Simulation summary

Formula & Symmetry & Case & Functional & Result \\
\hline
rhombohedral BiFeO3 & R3c & -1% biaxial strain in the (11-20) plane & PBEsol+DMFT & long-time d-shell moment in the paramagnet (maximum over sites) 4.681 μ_B; largest instantaneous d-shell magnetic moment 4.710 μ_B \\
ruthenium silicide Ru2Si & Fm-3m, cubic & - & PBEsol+DMFT & long-time d-shell moment in the paramagnet (maximum over sites) 0.184 μ_B; largest instantaneous d-shell magnetic moment 1.515 μ_B; quasi-particle mass in units of the bare band mass 1.268 \\